Calculated properties

| crystal | theory | remark | glass-limit thermal conductivity at 300 K from Cahill's formula [W/mK] | κ_min (Cahill-Pohl, high-T limit) [W/mK] | speed of sound (longitudinal) [km s⁻¹] | transverse sound velocity [km s⁻¹] |
|---|---|---|---|---|---|---|
| melt-quenched amorphous Ge₃₄Te₄₀Se₂₆ | r2SCAN+rVV10 | a learned potential made the glass; its conductivities tend to be high | 0.26 | 0.26 | 2.26 | 1.24 |
| melt-quenched amorphous Ge₇Sb₁₀Se₈₃ | r2SCAN+rVV10 | a learned potential made the glass; its conductivities tend to be high | 0.24 | 0.24 | 2.08 | 1.09 |